Simulation summary

C12H21NO2 in P-1 by r²SCAN+rVV10 -> 2p orbital population per N atom (occupied states) 3.2, N 2p-band center vs. VBM (occupied states) -4.30 eV
AlC4N2H4Br3 in C2/c by r²SCAN+rVV10 -> 1s orbital population per H atom (occupied states) 0.7, H 1s-band center vs. VBM (occupied states) -6.02 eV, 4p orbital population per Br atom (occupied states) 5.5, Br 4p-band center vs. VBM (occupied states) -1.02 eV
Sr2BiGaO5 in Cmc21 by r²SCAN -> 6s orbital population per Bi atom (occupied states) 1.8, Bi 6s-band center vs. VBM (occupied states) -8.41 eV, 6p orbital population per Bi atom (occupied states) 1.4, Bi 6p-band center vs. VBM (occupied states) -3.68 eV, 4s orbital population per Ga atom (occupied states) 0.5, Ga 4s-band center vs. VBM (occupied states) -5.90 eV
LaPt2SnSi in P4/nmm by r²SCAN -> 5d orbital population per La atom (occupied states) 2.1, centroid of the occupied La 5d PDOS (EF = 0) -2.87 eV, 4f orbital population per La atom (occupied states) 0.2, centroid of the occupied La 4f PDOS (EF = 0) -2.35 eV, 5d orbital population per Pt atom (occupied states) 9.0, centroid of the occupied Pt 5d PDOS (EF = 0) -3.91 eV
YNb4N6 in Cmcm by r²SCAN -> 4d orbital population per Y atom (occupied states) 1.4, centroid of the occupied Y 4d PDOS (EF = 0) -4.40 eV, 4d orbital population per Nb atom (occupied states) 3.2, centroid of the occupied Nb 4d PDOS (EF = 0) -4.40 eV, 2p orbital population per N atom (occupied states) 4.1, centroid of the occupied N 2p PDOS (EF = 0) -4.74 eV
ordered PdIn0.25Ga0.75 in R3 by r²SCAN -> 4d orbital population per Pd atom (occupied states) 9.3, centroid of the occupied Pd 4d PDOS (EF = 0) -3.33 eV, 5s orbital population per In atom (occupied states) 1.0, centroid of the occupied In 5s PDOS (EF = 0) -6.25 eV, 5p orbital population per In atom (occupied states) 2.0, centroid of the occupied In 5p PDOS (EF = 0) -3.91 eV
Na2Si2O5 in P21/c by r²SCAN -> 3p orbital population per Si atom (occupied states) 0.9, Si 3p-band center vs. VBM (occupied states) -4.38 eV, 2p orbital population per O atom (occupied states) 5.2, O 2p-band center vs. VBM (occupied states) -2.40 eV
C2H12F5N6Sb in C2/m by r²SCAN+rVV10 -> 5s orbital population per Sb atom (occupied states) 1.6, Sb 5s-band center vs. VBM (occupied states) -4.92 eV, 5p orbital population per Sb atom (occupied states) 1.2, Sb 5p-band center vs. VBM (occupied states) -3.44 eV, 2p orbital population per C atom (occupied states) 1.8, C 2p-band center vs. VBM (occupied states) -6.08 eV
CuFe(PO4)2 in P1 by r²SCAN+U -> 3d orbital population per Cu atom (occupied states) 9.1, centroid of the occupied Cu 3d PDOS (EF = 0) -3.96 eV, 3d orbital population per Fe atom (occupied states) 5.6, centroid of the occupied Fe 3d PDOS (EF = 0) -5.81 eV, 3p orbital population per P atom (occupied states) 1.0, centroid of the occupied P 3p PDOS (EF = 0) -5.15 eV
Sr2TmReO6 in Fm-3m by r²SCAN -> 5d orbital population per Tm atom (occupied states) 1.4, centroid of the occupied Tm 5d PDOS (EF = 0) -5.21 eV, 5d orbital population per Re atom (occupied states) 4.3, centroid of the occupied Re 5d PDOS (EF = 0) -5.25 eV, 2p orbital population per O atom (occupied states) 5.0, centroid of the occupied O 2p PDOS (EF = 0) -4.67 eV
PtVO4 in I41md by r²SCAN -> 5d orbital population per Pt atom (occupied states) 7.5, Pt 5d-band center vs. VBM (occupied states) -4.37 eV, 3d orbital population per V atom (occupied states) 3.0, V 3d-band center vs. VBM (occupied states) -3.21 eV, 2p orbital population per O atom (occupied states) 4.9, O 2p-band center vs. VBM (occupied states) -4.37 eV
Ti4NbBi4 in I4/m by r²SCAN -> 3d orbital population per Ti atom (occupied states) 2.9, centroid of the occupied Ti 3d PDOS (EF = 0) -1.41 eV, 4d orbital population per Nb atom (occupied states) 4.5, centroid of the occupied Nb 4d PDOS (EF = 0) -1.51 eV, 6s orbital population per Bi atom (occupied states) 1.7, centroid of the occupied Bi 6s PDOS (EF = 0) -11.05 eV